Boltzmann equation in r2SCAN gives Ho2C2Te (#12) (temperature: 300) a r2SCAN average phonon linewidth-to-frequency ratio at 300 K of 1.6 % and a wave-like tunneling fraction of the lattice thermal conductivity at 300 K from the Boltzmann transport equation with r2SCAN of 1.00 %.
Boltzmann equation in r2SCAN gives Ag2CdSiSe2S2 (#7) (temperature: 300) a r2SCAN average phonon linewidth-to-frequency ratio at 300 K of 7.2 %.